DFT results

Crystal	Symmetry	System	Method	Remark	Result
Mg4CdS5	P3m1	holes	HSE06 with spin–orbit coupling	-	Seebeck coefficient at 600 K (doping 1e+18 per cm³) 578 μV/K; Seebeck coefficient at 600 K (doping 1e+19 per cm³) 380 μV/K; Seebeck coefficient at 600 K (doping 1e+20 per cm³) 191 μV/K; Seebeck coefficient at 600 K (doping 1e+21 per cm³) 54 μV/K
kawazulite (Bi2Te2Se)	-	holes	HSE06 with spin–orbit coupling	-	Seebeck coefficient at 600 K (doping 1e+18 per cm³) 18 μV/K; Seebeck coefficient at 600 K (doping 1e+19 per cm³) 290 μV/K; Seebeck coefficient at 600 K (doping 1e+20 per cm³) 206 μV/K; Seebeck coefficient at 600 K (doping 1e+21 per cm³) 68 μV/K
MoNiP8	P-31c, trigonal	electrons	r2SCAN with spin–orbit coupling	The undoped crystal's own electrons and holes change the coefficient by 10 μV/K or more up to 10²⁰ per cm³ at 300 K, up to 10²¹ at 600 K and up to 10²¹ at 900 K, and the second set's often at heavier doping and lower temperature too. Those values, of which some even have their sign reversed, hang on the overlap, and on giving electrons and holes the same relaxation time. r2SCAN can close a real gap. HSE06 gives these bands no gap	Seebeck coefficient at 600 K (doping 1e+18 per cm³) 9 μV/K; Seebeck coefficient at 600 K (doping 1e+19 per cm³) 8 μV/K; Seebeck coefficient at 600 K (doping 1e+20 per cm³) 1 μV/K; Seebeck coefficient at 600 K (doping 1e+21 per cm³) -41 μV/K
Ag2SiSe3	P21/c, monoclinic	holes	r2SCAN with spin–orbit coupling	The undoped crystal's own electrons and holes change the coefficient by 10 μV/K or more up to 10¹⁸ per cm³ at 900 K, and the second set's often at heavier doping and lower temperature too. Those values hang on the gap, and on giving electrons and holes the same relaxation time. r2SCAN usually makes a gap too narrow. HSE06 gives these bands a gap of 1.68 eV	Seebeck coefficient at 600 K (doping 1e+18 per cm³) 691 μV/K; Seebeck coefficient at 600 K (doping 1e+19 per cm³) 492 μV/K; Seebeck coefficient at 600 K (doping 1e+20 per cm³) 297 μV/K; Seebeck coefficient at 600 K (doping 1e+21 per cm³) 115 μV/K
SrLu2O4 (strontium lutetium oxide)	Pnma, orthorhombic	electrons	HSE06 with spin–orbit coupling	-	Seebeck coefficient at 600 K (doping 1e+18 per cm³) -543 μV/K; Seebeck coefficient at 600 K (doping 1e+19 per cm³) -346 μV/K; Seebeck coefficient at 600 K (doping 1e+20 per cm³) -163 μV/K; Seebeck coefficient at 600 K (doping 1e+21 per cm³) -43 μV/K
HoIrSi3	I4mm, tetragonal	holes	HSE	-	Seebeck coefficient at 600 K (doping 1e+18 per cm³) 3 μV/K; Seebeck coefficient at 600 K (doping 1e+19 per cm³) 3 μV/K; Seebeck coefficient at 600 K (doping 1e+20 per cm³) 3 μV/K; Seebeck coefficient at 600 K (doping 1e+21 per cm³) 2 μV/K
LaMoO5	P21/c	holes	r2SCAN with spin–orbit coupling	The holes are so heavy that they may hop rather than move in bands, which the calculation assumes	Seebeck coefficient at 600 K (doping 1e+18 per cm³) 782 μV/K; Seebeck coefficient at 600 K (doping 1e+19 per cm³) 584 μV/K; Seebeck coefficient at 600 K (doping 1e+20 per cm³) 385 μV/K; Seebeck coefficient at 600 K (doping 1e+21 per cm³) 177 μV/K
In4SiS4	Cc, monoclinic	holes	r2SCAN with spin–orbit coupling	The undoped crystal's own electrons and holes change the coefficient by 10 μV/K or more up to 10¹⁸ per cm³ at 900 K, and the second set's often at heavier doping and lower temperature too. Those values hang on the gap, and on giving electrons and holes the same relaxation time. r2SCAN usually makes a gap too narrow. HSE06 gives these bands a gap of 1.18 eV	Seebeck coefficient at 600 K (doping 1e+18 per cm³) 627 μV/K; Seebeck coefficient at 600 K (doping 1e+19 per cm³) 429 μV/K; Seebeck coefficient at 600 K (doping 1e+20 per cm³) 234 μV/K; Seebeck coefficient at 600 K (doping 1e+21 per cm³) 70 μV/K
Al2WO6	P-31m, trigonal	electrons	r2SCAN with spin–orbit coupling	-	Seebeck coefficient at 600 K (doping 1e+18 per cm³) -809 μV/K; Seebeck coefficient at 600 K (doping 1e+19 per cm³) -611 μV/K; Seebeck coefficient at 600 K (doping 1e+20 per cm³) -413 μV/K; Seebeck coefficient at 600 K (doping 1e+21 per cm³) -217 μV/K
GeSe2 (germanium(IV) selenide)	Ibam, orthorhombic	holes	HSE06 with spin–orbit coupling	-	Seebeck coefficient at 600 K (doping 1e+18 per cm³) 630 μV/K; Seebeck coefficient at 600 K (doping 1e+19 per cm³) 435 μV/K; Seebeck coefficient at 600 K (doping 1e+20 per cm³) 263 μV/K; Seebeck coefficient at 600 K (doping 1e+21 per cm³) 136 μV/K
BaIn(BF4)F2	P1, triclinic	holes	r2SCAN with spin–orbit coupling	The holes are so heavy that they may hop rather than move in bands, which the calculation assumes	Seebeck coefficient at 600 K (doping 1e+18 per cm³) 789 μV/K; Seebeck coefficient at 600 K (doping 1e+19 per cm³) 590 μV/K; Seebeck coefficient at 600 K (doping 1e+20 per cm³) 392 μV/K; Seebeck coefficient at 600 K (doping 1e+21 per cm³) 195 μV/K
pyrochlore lanthanum dititanate	Fd-3m, cubic	holes	r2SCAN with spin–orbit coupling	-	Seebeck coefficient at 600 K (doping 1e+18 per cm³) 767 μV/K; Seebeck coefficient at 600 K (doping 1e+19 per cm³) 569 μV/K; Seebeck coefficient at 600 K (doping 1e+20 per cm³) 373 μV/K; Seebeck coefficient at 600 K (doping 1e+21 per cm³) 186 μV/K
Ca5Ge2N6	C2/c, monoclinic	electrons	r2SCAN with spin–orbit coupling	-	Seebeck coefficient at 600 K (doping 1e+18 per cm³) -440 μV/K; Seebeck coefficient at 600 K (doping 1e+19 per cm³) -247 μV/K; Seebeck coefficient at 600 K (doping 1e+20 per cm³) -93 μV/K
HgAsP	P3m1, trigonal	holes	HSE06 with spin–orbit coupling	-	Seebeck coefficient at 600 K (doping 1e+18 per cm³) 528 μV/K; Seebeck coefficient at 600 K (doping 1e+19 per cm³) 433 μV/K; Seebeck coefficient at 600 K (doping 1e+20 per cm³) 241 μV/K; Seebeck coefficient at 600 K (doping 1e+21 per cm³) 92 μV/K
Sr3TiO5	I4/mcm, tetragonal	holes	HSE06 with spin–orbit coupling	-	Seebeck coefficient at 600 K (doping 1e+18 per cm³) 824 μV/K; Seebeck coefficient at 600 K (doping 1e+19 per cm³) 626 μV/K; Seebeck coefficient at 600 K (doping 1e+20 per cm³) 427 μV/K; Seebeck coefficient at 600 K (doping 1e+21 per cm³) 230 μV/K
La4PdO7	C2/m, monoclinic	electrons	HSE06 with spin–orbit coupling	-	Seebeck coefficient at 600 K (doping 1e+18 per cm³) -625 μV/K; Seebeck coefficient at 600 K (doping 1e+19 per cm³) -427 μV/K; Seebeck coefficient at 600 K (doping 1e+20 per cm³) -233 μV/K; Seebeck coefficient at 600 K (doping 1e+21 per cm³) -61 μV/K
sulvanite-type copper tantalum telluride	-	holes	HSE06 with spin–orbit coupling	-	Seebeck coefficient at 600 K (doping 1e+18 per cm³) 547 μV/K; Seebeck coefficient at 600 K (doping 1e+19 per cm³) 351 μV/K; Seebeck coefficient at 600 K (doping 1e+20 per cm³) 173 μV/K; Seebeck coefficient at 600 K (doping 1e+21 per cm³) 67 μV/K
Zn3Ti2O7	Cmc21, orthorhombic	electrons	HSE06 with spin–orbit coupling	-	Seebeck coefficient at 600 K (doping 1e+18 per cm³) -798 μV/K; Seebeck coefficient at 600 K (doping 1e+19 per cm³) -600 μV/K; Seebeck coefficient at 600 K (doping 1e+20 per cm³) -403 μV/K; Seebeck coefficient at 600 K (doping 1e+21 per cm³) -217 μV/K
Al2CTe	I-42d, tetragonal	electrons	HSE06 with spin–orbit coupling	-	Seebeck coefficient at 600 K (doping 1e+18 per cm³) -433 μV/K; Seebeck coefficient at 600 K (doping 1e+19 per cm³) -241 μV/K; Seebeck coefficient at 600 K (doping 1e+20 per cm³) -88 μV/K
NdSeF	P4/nmm, tetragonal	electrons	r2SCAN with spin–orbit coupling	-	Seebeck coefficient at 600 K (doping 1e+18 per cm³) -480 μV/K; Seebeck coefficient at 600 K (doping 1e+19 per cm³) -285 μV/K; Seebeck coefficient at 600 K (doping 1e+20 per cm³) -114 μV/K
WO2F2	Cmcm	holes	HSE06 with spin–orbit coupling	-	Seebeck coefficient at 600 K (doping 1e+18 per cm³) 716 μV/K; Seebeck coefficient at 600 K (doping 1e+19 per cm³) 517 μV/K; Seebeck coefficient at 600 K (doping 1e+20 per cm³) 319 μV/K; Seebeck coefficient at 600 K (doping 1e+21 per cm³) 125 μV/K
InBr3	C2/m	electrons	r2SCAN with spin–orbit coupling	-	Seebeck coefficient at 600 K (doping 1e+18 per cm³) -623 μV/K; Seebeck coefficient at 600 K (doping 1e+19 per cm³) -427 μV/K; Seebeck coefficient at 600 K (doping 1e+20 per cm³) -248 μV/K; Seebeck coefficient at 600 K (doping 1e+21 per cm³) -97 μV/K
SrSnP	P4/nmm, tetragonal	holes	r2SCAN with spin–orbit coupling	The undoped crystal's own electrons and holes change the coefficient by 10 μV/K or more up to 10²¹ per cm³ at 300 K, up to 10²¹ at 600 K and up to 10²¹ at 900 K, and the second set's often at heavier doping and lower temperature too. Those values, of which some even have their sign reversed, hang on the overlap, and on giving electrons and holes the same relaxation time. r2SCAN can close a real gap. HSE06 gives these bands no gap	Seebeck coefficient at 600 K (doping 1e+18 per cm³) -6 μV/K; Seebeck coefficient at 600 K (doping 1e+19 per cm³) -6 μV/K; Seebeck coefficient at 600 K (doping 1e+21 per cm³) -9 μV/K
BaAs2O6	P-31m	holes	r2SCAN with spin–orbit coupling	-	Seebeck coefficient at 600 K (doping 1e+18 per cm³) 847 μV/K; Seebeck coefficient at 600 K (doping 1e+19 per cm³) 649 μV/K; Seebeck coefficient at 600 K (doping 1e+20 per cm³) 450 μV/K; Seebeck coefficient at 600 K (doping 1e+21 per cm³) 252 μV/K
Nd2HgO4	C2/m	electrons	r2SCAN with spin–orbit coupling	-	Seebeck coefficient at 600 K (doping 1e+18 per cm³) -620 μV/K; Seebeck coefficient at 600 K (doping 1e+19 per cm³) -422 μV/K; Seebeck coefficient at 600 K (doping 1e+20 per cm³) -229 μV/K; Seebeck coefficient at 600 K (doping 1e+21 per cm³) -60 μV/K
Zn3Al2Te6	R3, rhombohedral	electrons	HSE06 with spin–orbit coupling	-	Seebeck coefficient at 600 K (doping 1e+18 per cm³) -710 μV/K; Seebeck coefficient at 600 K (doping 1e+19 per cm³) -512 μV/K; Seebeck coefficient at 600 K (doping 1e+20 per cm³) -314 μV/K; Seebeck coefficient at 600 K (doping 1e+21 per cm³) -122 μV/K
LaAs2 (lanthanum diarsenide)	P21/c, monoclinic	holes	HSE06 with spin–orbit coupling	-	Seebeck coefficient at 600 K (doping 1e+18 per cm³) 149 μV/K; Seebeck coefficient at 600 K (doping 1e+19 per cm³) 332 μV/K; Seebeck coefficient at 600 K (doping 1e+20 per cm³) 164 μV/K; Seebeck coefficient at 600 K (doping 1e+21 per cm³) 57 μV/K
Ag2GeF6 (silver hexafluorogermanate)	P21/c, monoclinic	electrons	r2SCAN with spin–orbit coupling	-	Seebeck coefficient at 600 K (doping 1e+18 per cm³) -502 μV/K; Seebeck coefficient at 600 K (doping 1e+19 per cm³) -306 μV/K; Seebeck coefficient at 600 K (doping 1e+20 per cm³) -130 μV/K
Lu3TaO7	C2221, orthorhombic	electrons	r2SCAN with spin–orbit coupling	-	Seebeck coefficient at 600 K (doping 1e+18 per cm³) -725 μV/K; Seebeck coefficient at 600 K (doping 1e+19 per cm³) -527 μV/K; Seebeck coefficient at 600 K (doping 1e+20 per cm³) -332 μV/K; Seebeck coefficient at 600 K (doping 1e+21 per cm³) -155 μV/K
Y3In3TiS8	R-3m	electrons	r2SCAN with spin–orbit coupling	The undoped crystal's own electrons and holes change the coefficient by 10 μV/K or more up to 10²⁰ per cm³ at 300 K, up to 10²⁰ at 600 K and up to 10²¹ at 900 K, and the second set's often at heavier doping and lower temperature too. Those values, of which some even have their sign reversed, hang on the gap, and on giving electrons and holes the same relaxation time. r2SCAN usually makes a gap too narrow. HSE06 gives these bands a gap of 0.30 eV	Seebeck coefficient at 600 K (doping 1e+18 per cm³) 63 μV/K; Seebeck coefficient at 600 K (doping 1e+19 per cm³) 48 μV/K; Seebeck coefficient at 600 K (doping 1e+20 per cm³) -96 μV/K; Seebeck coefficient at 600 K (doping 1e+21 per cm³) -104 μV/K
Cu2Al2TeSe3	C2	electrons	HSE06 with spin–orbit coupling	-	Seebeck coefficient at 600 K (doping 1e+18 per cm³) -364 μV/K; Seebeck coefficient at 600 K (doping 1e+19 per cm³) -179 μV/K; Seebeck coefficient at 600 K (doping 1e+20 per cm³) -60 μV/K
OsAl2	I4/mmm	holes	r2SCAN with spin–orbit coupling	The undoped crystal's own electrons and holes change the coefficient by 10 μV/K or more up to 10¹⁸ per cm³ at 600 K and up to 10¹⁹ at 900 K, and the second set's often at heavier doping and lower temperature too. Those values hang on the gap, and on giving electrons and holes the same relaxation time. HSE06 gives these bands a gap of 1.05 eV	Seebeck coefficient at 600 K (doping 1e+18 per cm³) 427 μV/K; Seebeck coefficient at 600 K (doping 1e+19 per cm³) 345 μV/K; Seebeck coefficient at 600 K (doping 1e+20 per cm³) 168 μV/K; Seebeck coefficient at 600 K (doping 1e+21 per cm³) 81 μV/K